DFT results

| Crystal | Space group | Theory | Result |
|---|---|---|---|
| AlB2-type yttrium diboride | - | MACE-MPA-0 (machine-learned potential) | unit cell volume 35.85 Å³; number of formula units Z 1; volume per atom 11.95 Å³ |
| BaTa3Zn5 | P-3m1 | DFT-r2SCAN | unit cell volume 1496 Å³; number of formula units Z 8 |
| Ca2Pb3As3O12Br | P6_3/m, hexagonal | HISS | unit cell volume (42 atoms) 652.8 Å³ |
| SnGe2S6 | Ccce, orthorhombic | vdW-DF3-opt2 | unit cell volume (36 atoms) 836.6 Å³ |